Calculated properties

Compound & Symmetry & Method & Result \\
\hline
Ba$_2$SrSn$_2$Sb$_4$ & C2/m, no. 12 & r2SCAN+rVV10 & wavelength (dip in reflectance) 700 nm; reflectance (dip in reflectance) 39 % \\
RbHg$_2$MnCl$_8$ & P-1, no. 2 & HSE06 & calculated band gap 2.19 eV \\
Y$_2$WIr$_3$ & P6$_3$/mmc, no. 194 & r2SCAN & field gradient Vzz (Y) 3.25 ×10²¹ V/m²; field gradient's asymmetry (Y) 0.00; field gradient Vzz (W) -27.8 ×10²¹ V/m²; field gradient's asymmetry (W) 0.00 \\
MgFeTeO6 & P312 & r2SCAN+U & electron density of states mass 4.1 m_e; effective density of conduction states at 300 K 2.1e+20 per cm³; distance to the next conduction band of its spin 1.35 eV; hole mass 9.3 m_e; hole density of states mass 13 m_e; effective density of valence states at 300 K 1.2e+21 per cm³ \\